Formula & Symmetry & Case & Method & Remark & Result \\
\hline
Sc2PBi & P63/mmc & pressure: 1.5 GPa & HSE06 hybrid DFT & - & volume 22.1 Å³/atom \\
CsRbSbF5 & Amm2 & +1.6% biaxial strain in the (100) plane & HSE06 hybrid DFT & - & calculated smallest direct gap 6.154 eV \\
Ta-Ni compound Ta6Ni7 & R-3m & - & r2SCAN meta-GGA & - & calculated band gap 0.00 eV \\
K2IBr & R-3m & - & r2SCAN+rVV10 & - & mean on site force constant (K) 29 N/m; mean on site force constant (I) 32 N/m; mean on site force constant (Br) 29 N/m \\
Si(110) [Fd-3m] covered by TiTc(110) [Pm-3m] & - & - & r2SCAN+rVV10 & - & shortest distance across 2.32 Å; interface dipole -0.38 eV \\
C49-TiSi2/Si(001) interface, with Pd segregated at the interface & - & - & r2SCAN meta-GGA & - & interface energy 1.33 J/m² \\
MgW2Ir3 & P4/mmm & - & r2SCAN meta-GGA & - & permittivity at 633 nm (ε1) 6.7; permittivity at 633 nm (ε2) 27 \\
CaS2O6 & R3 & - & r2SCAN + SOC & - & r2SCAN gap with the coupling 6.23 eV \\
vacancy-ordered double perovskite Cs2TeCl6 & - & - & r2SCAN+rVV10 & - & mean Bader basin volume (Cs) 36.4 Å³; mean Bader basin volume (Te) 16.8 Å³; mean Bader basin volume (Cl) 31.5 Å³ \\
CaMgS2 (calcium magnesium sulfide) & R-3m & - & DFT (PBEsol) & - & volume 19.8 Å³/atom \\
vysotskite (PdS) & P42/m & calculated at 600 K & r2SCAN meta-GGA & - & frequency below which heat is carried (50%) 55 cm-1; frequency below which heat is carried (90%) 111 cm-1 \\
Ca2CrTaO6 (calcium chromium tantalum oxide) & P21/m & - & HSE06 hybrid DFT & - & calculated band gap 3.99 eV \\
Gd4C2Br3 & Pnma & - & r2SCAN meta-GGA & - & states at the Fermi level per eV per atom of its element (Gd 5d) 0.37; states at the Fermi level per eV per atom of its element (Gd 4f) 0.005; states at the Fermi level per eV per atom of its element (C 2p) 0.049; states at the Fermi level per eV per atom of its element (Br 4p) 0.024 \\
hexagonal TbPdAl & - & - & r2SCAN meta-GGA & - & colour CIELAB (L*) 75; colour CIELAB (a*) 3; colour CIELAB (b*) 1; colour CIELAB (C*) 3 \\
γ-Si3N4 & - & substitutional P impurity at the N site & r2SCAN with HSE06 band edges & further charges may be stable & emission width at 300 K (electron capture at charge +1) 0.62 eV \\
Cs6NpO6 (cesium neptunium oxide) & R-3 & - & r2SCAN meta-GGA & - & net magnetic moment 0.08 μB/atom \\